compound	space group	functional	result
hexagonal Y₃Ni₂CuAl₃	P-62m	r²SCAN	energy above hull 17 meV/atom; cohesive energy 4.58 eV/atom; states at Fermi level 0.61 per eV per atom; unenhanced Sommerfeld coefficient 12.87 mJ/(mol K²); density 5.33 g/cm³
Sr3Au2	P4/mbm	r²SCAN	energy above hull 21 meV/atom; cohesive energy 3.12 eV/atom; states at Fermi level 0.75 per eV per atom; unenhanced Sommerfeld coefficient 8.80 mJ/(mol K²); density 6.76 g/cm³; formation energy with spin-orbit coupling -0.674 eV/atom
cubic Zr₂TiNb	Fm-3m	r²SCAN	energy above hull 78 meV/atom; cohesive energy 5.55 eV/atom; states at Fermi level 1.04 per eV per atom; unenhanced Sommerfeld coefficient 9.76 mJ/(mol K²); density 6.43 g/cm³
Y4Fe3Al16	P4/mmm	r²SCAN	energy above hull 44 meV/atom; cohesive energy 4.21 eV/atom; states at Fermi level 0.32 per eV per atom; unenhanced Sommerfeld coefficient 17.2 mJ/(mol K²); density 3.87 g/cm³
tetragonal SrYSb	I4/mmm	r²SCAN+rVV10	energy above hull 29 meV/atom; cohesive energy 4.05 eV/atom; states at Fermi level 0.59 per eV per atom; unenhanced Sommerfeld coefficient 4.14 mJ/(mol K²); density 4.98 g/cm³; formation energy with spin-orbit coupling -1.020 eV/atom
Ta2Cr2C3	C2/m	r²SCAN	energy above hull 0.0 meV/atom; cohesive energy 6.93 eV/atom; states at Fermi level 0.35 per eV per atom; unenhanced Sommerfeld coefficient 5.74 mJ/(mol K²); density 10.76 g/cm³; formation energy with spin-orbit coupling -0.394 eV/atom
hexagonal ZrNi₃Si₂	P6/mmm	r²SCAN	energy above hull 76 meV/atom; cohesive energy 5.52 eV/atom; states at Fermi level 0.34 per eV per atom; unenhanced Sommerfeld coefficient 4.86 mJ/(mol K²); density 6.94 g/cm³
trigonal Sr₃Au₄Zn₂In₂	P-3m1	r²SCAN	energy above hull 76 meV/atom; cohesive energy 3.02 eV/atom; states at Fermi level 0.48 per eV per atom; unenhanced Sommerfeld coefficient 12.4 mJ/(mol K²); density 8.22 g/cm³; formation energy with spin-orbit coupling -0.593 eV/atom